r2SCAN run on Cs2PdCl2F3 [I4/mmm] finished: density = 3.77 g/cm³, cohesive energy = 3.35 eV/atom